HSE predicts that Mg on Hf's site next to Ta on Hf's site in HfO2 (Pca21) (remark: some electrons of Mg_Hf–Ta_Hf(-6) may be the host's own; Mg_Hf–Ta_Hf(-6) may not be converged) has a total magnetization for charge state q = -6 of 1 μB.